Computed values

| compound | space group | system | method | remark | electron effective mass m* [mₑ] | experiment |
|---|---|---|---|---|---|---|
| Al3AsSb2 | I-4m2 | - | DFT-PBE | - | 0.10 | - |
| Na2HCl | P4/mmm | - | DFT-PBEsol | - | 0.43 | - |
| BP | P-6m2 | - | LDA (VWN) | - | 0.33 | BP (zincblende, F-43m): electron mass = 0.67 m_e (300 K) |
| rock-salt CaO | Fm-3m | at 4 GPa | DFT (r2SCAN) | - | 0.55 | CaO (phase not stated) at ambient pressure: electron mass = 0.5 m_e (700 K, Hall mobility) |
| ordered Mg0.25Cd0.75S | P-43m | - | GLLB-SC | - | 0.22 | - |
| löllingite (FeAs2) | - | uniaxial strain ε = -3% along [100] | DFT (LDA) | doubtful: the gap is so narrow that the bands may be inverted | 1.82 | - |
| GeC | R-3m | +2.4% uniaxial strain along [0001] | PBE+D3 | - | 0.29 | - |
| c-BN | - | (111) in-plane biaxial strain of -0.5% | WC | - | 0.38 | - |
| MgSnO2 | P4mm | - | LDA+U | - | 0.50 | - |
| AlB2N3 | I-4m2 | (100) in-plane biaxial strain of -0.5% | PBEsol+D3(BJ) | - | 0.42 | - |
| zinc-blende Si0.5Ge0.5 | - | (001) in-plane biaxial strain of -0.5% | GLLB-SC | - | 0.27 | - |
| TiSiC2 | P-4m2 | in the unit cell of GeSiC2 | DFT (r2SCAN) | doubtful | 0.52 | - |
| GaP | - | under 2 GPa | DFT-PBEsol | - | 0.31 | GaP (F-43m): electron mass = 0.25 m_e (n-type, cyclotron mass, B along [100], pulsed-field cyclotron resonance) |
| B2AsSb | R3m | - | DFT-PBEsol | - | 0.30 | - |
| zinc-blende AlP | - | (001) plane strained biaxially by +3%, remaining dimensions unchanged | TPSS | doubtful: the result may have an error that comes from the set-up or the analysis | 0.35 | - |
| GaBP2 | R3m | - | LDA (VWN) | doubtful: the gap is so narrow that the bands may be inverted | 0.31 | - |
| ordered Mg0.5Zn0.5O | P3m1 | uniaxial strain ε = -0.75% along [11-20] | DFT-PBE | - | 0.27 | - |
| ordered CdS0.5Se0.5 | P-4m2 | (001) in-plane biaxial strain of -0.8% | DFT-PBE | - | 0.08 | - |
| ZnSe | - | (001) in-plane biaxial strain of -1.5% | r²SCAN+D3(BJ) | - | 0.13 | unstrained ZnSe (F-43m): electron mass = 0.134 m_e |
| ScGaAlN3 | P3m1 | - | DFT (r2SCAN) | - | 0.51 | - |
| K4BrF3 | Pm-3m | - | DFT-PBEsol | - | 0.50 | - |
| Ga2AlN3 | P3m1 | - | DFT (r2SCAN) | - | 0.22 | - |
| B2PSb | P-4m2 | under 8 GPa | DFT-PBEsol | - | 0.30 | - |
| SrMg2N2 | P-3m1 | - | PBE+D3 | - | 0.18 | - |